Calculated properties

Within r2SCAN meta-GGA, RuNiBiBaO₆ (R3) is found to have a net spin moment of 0.00 μB per atom. SrMoO$_3$ (Pm$\bar{3}$m) was studied in DFT (PBE), where its net spin moment equals 0.00 μB per atom. Within r2SCAN+D4, As$_3$PTe$_2$S$_3$ (P2$_1$/m) is found to have a net spin moment of 0.00 μB per atom. Within r2SCAN+U, LiVF$_3$ (R3c) is found to have a net spin moment of 0.60 μB per atom. Within r2SCAN meta-GGA, rock salt CoO (Fm$\bar{3}$m) is found to have a net spin moment of 0.00 μB per atom. InGaTeO$_6$ (P312) was studied in BEEF-vdW, where its net spin moment equals 0.00 μB per atom. Within DFT (PBE), cubic antiperovskite Ca$_3$SiO is found to have a net spin moment of 0.00 μB per atom. Within DFT (PBE), SrSnN$_2$ (I$\bar{4}$2d) is found to have a net spin moment of 0.00 μB per atom. Within r2SCAN meta-GGA, TiSb (P6/mmm) is found to have a net spin moment of 0.00 μB per atom. Within DFT (PBE), Sc$_3$Ti$_2$GeSi$_2$ (Cmcm) is found to have a net spin moment of 0.00 μB per atom. Cs2NiF6 (Fm-3m) was studied in r2SCAN+U, where its net spin moment equals 0.00 μB per atom. RbNbSeS2 (Cmc21) was studied in r2SCAN meta-GGA, where its net spin moment equals 0.00 μB per atom. MgHfH$_4$ (R$\bar{3}$m) was studied in r2SCAN meta-GGA, where its net spin moment equals 0.00 μB per atom. Within r2SCAN+U, K2Mn2HF5 (P4/mmm) is found to have a net spin moment of 0.00 μB per atom. Within DFT (PBE), TiVTe (F$\bar{4}$3m) is found to have a net spin moment of 1.00 μB per atom. Within r2SCAN meta-GGA, Zr$_2$Tc$_3$Si (P6$_3$/mmc) is found to have a net spin moment of 0.00 μB per atom. Within r2SCAN+D4, AuSbSe (Cm) is found to have a net spin moment of 0.00 μB per atom. Within r2SCANh, MgB$_2$C$_2$ (P$\bar{3}$m1) is found to have a net spin moment of 0.00 μB per atom. Within r2SCAN meta-GGA, NaIrPb (P4/nmm) is found to have a net spin moment of 0.00 μB per atom. Within r2SCAN+rVV10, TlAuS$_2$ (P4bm) is found to have a net spin moment of 0.00 μB per atom. Within HSE06 hybrid DFT, rhombohedral KNbO$_3$ is found to have a net spin moment of 0.00 μB per atom. Within r2SCAN+U, FeO (P$\bar{6}$2m) is found to have a net spin moment of 0.00 μB per atom. Li$_2$WO$_4$ (Fd$\bar{3}$m) was studied in r2SCAN meta-GGA, where its net spin moment equals 0.00 μB per atom. RbPt$_2$Sb$_2$ (I4/mmm) was studied in r2SCAN+rVV10, where its net spin moment equals 0.00 μB per atom. BaTaS$_3$ (P6$_3$/mmc) was studied in r2SCAN meta-GGA, where its net spin moment equals 0.00 μB per atom. CaReMnB$_6$ (Imm2) was studied in DFT (PBE), where its net spin moment equals 0.00 μB per atom. Within r2SCAN+rVV10, LiZnGaP2 (P-4m2) is found to have a net spin moment of 0.00 μB per atom. Within r2SCAN meta-GGA, Ba$_3$SrIr$_2$ (P$\bar{3}$m1) is found to have a net spin moment of 0.00 μB per atom. RbCo2O4 (Cc) was studied in r2SCAN+U, where its net spin moment equals 0.14 μB per atom. SiBr$_2$ (R$\bar{3}$) was studied in r2SCAN+D4, where its net spin moment equals 0.00 μB per atom. Within DFT (PBE), Fe$_2$RhCo (P4/mmm) (shear strain of +3.38% between the [100] and [001] directions) is found to have a net spin moment of 2.14 μB per atom. ZnAl$_2$Se$_4$ (Pmm2) was studied in r2SCAN meta-GGA, where its net spin moment equals 0.00 μB per atom.